## Sc4PI5 (C2/m, #12)
r²SCAN+rVV10 results
energy above the hull (EAH): 7 meV per atom
cohesive energy of the solid: 4.16 eV/atom
electronic density of states at the Fermi level N(EF): 0.33 per eV per atom
Sommerfeld parameter γ from the bare DOS at EF: 7.9 mJ/(mol K²)
crystallographic density Dx: 4.90 g/cm³
formation energy with SOC: -1.380 eV/atom

## Ru2Rh2Co5Pt (C2/m)
PBEsol+DMFT results
electronic specific heat coefficient: 80.85 mJ/(mol K²)

## Sr2CaPt (Cmcm)
r²SCAN+rVV10 results
energy above the hull (EAH): 37 meV per atom
cohesive energy of the solid: 3.59 eV/atom
electronic density of states at the Fermi level N(EF): 0.44 per eV per atom
Sommerfeld parameter γ from the bare DOS at EF: 4.12 mJ/(mol K²)
crystallographic density Dx: 4.85 g/cm³
formation energy with SOC: -0.504 eV/atom

## Sn2NiY (Immm, #71)
r2SCAN results
energy above the hull (EAH): 32 meV per atom
cohesive energy of the solid: 4.39 eV/atom
electronic density of states at the Fermi level N(EF): 0.40 per eV per atom
Sommerfeld parameter γ from the bare DOS at EF: 3.76 mJ/(mol K²)
crystallographic density Dx: 7.40 g/cm³
formation energy with SOC: -0.568 eV/atom

## PdTiZr (P4/nmm, #129)
PBEsol+DMFT results
electronic specific heat coefficient: 7.689 mJ/(mol K²)

## Mo2SnC (P-6m2)
PBEsol+DMFT results
electronic specific heat coefficient: 7.820 mJ/(mol K²)

## AgTi2Te4 (P-1)
r²SCAN+rVV10 results
energy above the hull (EAH): 47 meV per atom
cohesive energy of the solid: 3.95 eV/atom
electronic density of states at the Fermi level N(EF): 0.18 per eV per atom
Sommerfeld parameter γ from the bare DOS at EF: 2.94 mJ/(mol K²)
crystallographic density Dx: 6.54 g/cm³
formation energy with SOC: -0.659 eV/atom

## MnWTi (I4mm, #107)
r2SCAN results
energy above the hull (EAH): 78 meV per atom
cohesive energy of the solid: 5.32 eV/atom
electronic density of states at the Fermi level N(EF): 0.39 per eV per atom
Sommerfeld parameter γ from the bare DOS at EF: 2.79 mJ/(mol K²)
crystallographic density Dx: 11.29 g/cm³
formation energy with SOC: -0.018 eV/atom

## VTa3O8 (Cm, #8)
r²SCAN+U results
energy above the hull (EAH): 95 meV per atom
electronic density of states at the Fermi level N(EF): 0.10 per eV per atom
Sommerfeld parameter γ from the bare DOS at EF: 2.6 mJ/(mol K²)
crystallographic density Dx: 7.55 g/cm³
formation energy with SOC: -2.923 eV/atom

## ZnLa (Pnma, #62)
r2SCAN results
energy above the hull (EAH): 31 meV per atom
cohesive energy of the solid: 3.00 eV/atom
electronic density of states at the Fermi level N(EF): 0.65 per eV per atom
Sommerfeld parameter γ from the bare DOS at EF: 3.06 mJ/(mol K²)
crystallographic density Dx: 6.25 g/cm³

## a-La0.53Al0.29Sr0.18O1.1N0.21
r²SCAN+rVV10 results
remark: a learned potential made the glass
phonon entropy Sph (T = 300 K): 2.85 k_B per atom
zero point energy EZP: 59.5 meV per atom

## In2Cu3Ni (P-3m1, #164), +1.2% equibiaxial strain in (10-10)
PBEsol+DMFT results
electronic specific heat coefficient: 4.884 mJ/(mol K²)

## Mo4VSi3 (I4/mcm, #140), (101) facet, d_slab = 4.3 Å
PBEsol+DMFT results
electronic specific heat coefficient: 14.064 mJ/(mol K²)

## CdCuAgSiTe4 (I-4, #82)
r²SCAN+rVV10 results
constant-volume heat capacity (Cv, 50 K): 92.0 J/(mol K)
constant-volume heat capacity (Cv, 100 K): 146.4 J/(mol K)
constant-volume heat capacity (Cv, 200 K): 180.8 J/(mol K)
constant-volume heat capacity (Cv, 298 K): 190.4 J/(mol K)
constant-volume heat capacity (Cv, 600 K): 196.8 J/(mol K)
constant-volume heat capacity (Cv, 1000 K): 198.4 J/(mol K)

## CaSrN4 (C2, #5)
r2SCAN results
constant-volume heat capacity (Cv, 50 K): 20.4 J/(mol K)
constant-volume heat capacity (Cv, 100 K): 60.0 J/(mol K)
constant-volume heat capacity (Cv, 200 K): 103.2 J/(mol K)
constant-volume heat capacity (Cv, 298 K): 118.8 J/(mol K)
constant-volume heat capacity (Cv, 600 K): 136.2 J/(mol K)
constant-volume heat capacity (Cv, 1000 K): 143.4 J/(mol K)

## ZnCo4La (P-6m2, #187)
r2SCAN results
energy above the hull (EAH): 132 meV per atom
cohesive energy of the solid: 4.04 eV/atom
electronic density of states at the Fermi level N(EF): 0.84 per eV per atom
Sommerfeld parameter γ from the bare DOS at EF: 11.88 mJ/(mol K²)
crystallographic density Dx: 8.16 g/cm³